Simulation summary

Task: estimate the r2SCAN meta-GGA result for C14 HfMn2 (P63/mmc).
Answer: Mn spin magnetic moment ms 3.20 Bohr magnetons

Q: What does r2SCAN0 give for zincblende MnS?
A: The Mn spin magnetic moment ms is 4.36 Bohr magnetons.
Experiment gives MnS (F-43m) an ordered moment of 5 μB (β, for Mn, 4.7 K).

Q: What does B3LYP give for h-LuMnO3 (P6_3cm)?
A: The Mn spin magnetic moment ms is 3.22 Bohr magnetons.
In the lab, it shows an ordered moment of 3.7 μB (hexagonal YMnO3 type, for Mn, neutron diffraction).